Computed values

Calculations on KHgAs [P63/mmc] with r2SCAN+rVV10 yield a shear modulus of 19.9 GPa, an elastic modulus of 49.3 GPa, a Poisson coefficient of 0.24, a ρ_calc of 6.01 g/cm3, an incompressibility K of 25.4 GPa and an A_U of 1.3.
Calculations on Ni2RhSe2 [P-1, No. 2] with r²SCAN yield a plasma frequency ω_p of 2.96 eV, an rms Fermi velocity ⟨v_F²⟩^(1/2) of 3.20 ×10⁵ m/s, a ρ·λ of 19.6 ×10⁻¹⁶ Ω m², a smallest principal plasma frequency of 2.58 eV, a maximum Drude plasma frequency of 3.27 eV and a product of resistivity and electron mean free path along the most favourable axis of 16.6 ×10⁻¹⁶ Ω m².
With r2SCAN+rVV10 with HSE06 band edges, we obtain for In2Se3-tet/MgAl2Se4 bilayer (remark: this method failed a lab check: barrier for holes) a valence-band edge of MgAl2Se4 above that of In2Se3-tet of 0.134 eV.
With r²SCAN, we obtain for YAu2Ga2 [I4/mmm] (remark: metallic, and in good metals electrons carry most of the heat) a bulk-to-shear modulus ratio of 4.98, a compressional wave velocity of 3.60 km/s, a transverse sound velocity of 1.43 km/s, an average sound velocity of 1.62 km/s, a Θ_D of 179 K and a minimum lattice thermal conductivity of 0.49 W/(m K).
With HSE06 + SOC, we obtain for n-type conduction in Ag3GaO8P2 [C2/m, No. 12] a Seebeck coefficient S at T = 600 K and doping concentration 1e+18 cm⁻³ of -497 uV/K, a Seebeck coefficient S at T = 600 K and doping concentration 1e+19 cm⁻³ of -301 uV/K and a Seebeck coefficient S at T = 600 K and doping concentration 1e+20 cm⁻³ of -127 uV/K.
With r²SCAN, we obtain for CdEuH6Ru [F-43m, No. 216] a formation energy per atom of -0.36 eV atom⁻¹.
With HSE, we obtain for Br2CdO2PbSr [Cm, No. 8] a lowest ω_opt(Γ) (< 0 if imaginary) of 56.13 cm-1.
Experimentally, undoped CoPS (pyrite-type derivative, tetragonal) has a band gap of 0.4 eV (298 K). Calculations on O substituting for S in CoPS [P213] (1 in 8) with DFT-LDA yield a calculated largest eigenvalue gap in the neighborhood of the Fermi level of 0.698 eV and a calculated energy gap between occupied and unoccupied states of 0.698 eV.